Within r²SCAN+rVV10, FeCrV2 (Fm-3m) (partner: Zn(0001)) is found to have a work of adhesion to Zn(0001) by r2SCAN+rVV10 of 3.35 J/m².